Crystal; Space group; Functional; Result
B2SeS; R-3m; r2SCAN; "theoretical density 3.49 g/cm³; energy relative to competing phases 42 meV atom⁻¹; cohesive energy per atom 4.76 eV atom⁻¹"
LaRh5Pd2In9; Amm2; r2SCAN; "theoretical density 9.65 g/cm³; energy relative to competing phases 56 meV atom⁻¹; cohesive energy per atom 4.12 eV atom⁻¹; DOS(E_F) 0.45 per eV per atom"
K2AuP; Cmcm; r2SCAN+rVV10; "theoretical density 4.67 g/cm³; energy relative to competing phases -63 meV atom⁻¹; cohesive energy per atom 2.88 eV atom⁻¹"
Cs2B2S3O13; P21/c; r2SCAN+rVV10; "theoretical density 3.37 g/cm³; energy relative to competing phases -12 meV atom⁻¹; cohesive energy per atom 4.98 eV atom⁻¹"